Simulation summary

N in place of Si at the interface of SiO2 on Si(111), abrupt model, 1.95×10¹⁴ per cm² by DFT (r2SCAN) (remark: another sort of site lies lower; energies inside the oxide are probably several eV too high; an idealized interface; this method failed its lab check) => energy change on moving the impurity from the main interface site to a substitutional site in the silicon interior 1.05 eV, relative energy of an interstitial in bulk silicon (main interface site as zero) 0.78 eV, substitutional dopant energy in the sixth silicon atomic layer from the interface, referenced to the primary interface site 0.97 eV, dopant energy on the Si lattice site in the third Si atomic layer from the interface, relative to the primary interface site 0.75 eV, energy for Si-site substitution in the second atomic layer of Si with respect to the main interfacial site 0.00 eV, substitutional impurity energy in the first atomic plane of silicon, referenced to the principal interfacial site 1.83 eV